{"compound": "FrRbHgF4", "space_group": "I4mm, tetragonal", "method": "DFT (r2SCAN)", "mean electron effective mass [m_e]": 0.58}
{"compound": "TlBiMnCl6", "space_group": "P-31c, trigonal", "method": "r2SCAN+U+rVV10", "mean electron effective mass [m_e]": 1.40}
{"compound": "C15H14N2O3", "space_group": "C2/c, monoclinic", "method": "r2SCAN+rVV10", "mean electron effective mass [m_e]": 2.70}
{"compound": "ScGaAl2N4", "space_group": "Pmm2, orthorhombic", "method": "mBEEF", "mean electron effective mass [m_e]": 0.57}
{"compound": "TlHSe", "space_group": "P-1", "method": "r2SCAN+D3(BJ)+SOC", "mean electron effective mass [m_e]": 0.23}
{"compound": "UNpCl6", "space_group": "R-3, rhombohedral", "method": "r2SCAN+U", "mean electron effective mass [m_e]": 26.00}
{"compound": "ordered CsI2.5Cl0.5", "space_group": "R-3m, rhombohedral", "method": "DFT (r2SCAN)", "mean electron effective mass [m_e]": 1.81}
{"compound": "C5H4O4", "space_group": "Cmcm, orthorhombic", "method": "r2SCAN+rVV10", "mean electron effective mass [m_e]": 4.90}